Within r2SCAN with HSE06 band edges, Ni at the Cu position in delafossite copper gallium oxide is found to have a unpaired electrons (charge +1) of 2, a unpaired electrons (charge 0) of 1 and a unpaired electrons (charge -1) of 0.00.
ZrNb2TaS8 (P3m1) was studied in PBEsol+DMFT, where its largest lasting moment of a d shell in the paramagnet equals 0.283 μB, its largest instantaneous moment of a d shell equals 1.692 μB and its mass enhancement of the quasiparticles equals 1.145.
Within HSE06 hybrid DFT, NaH4F5 (I41/a) is found to have a calculated band gap of 9.90 eV.
Within HSE06 hybrid DFT, lead zirconate (Amm2) (+1.5% uniaxial strain along [001], other dimensions held) is found to have a mean electron effective mass of 0.36 m_e.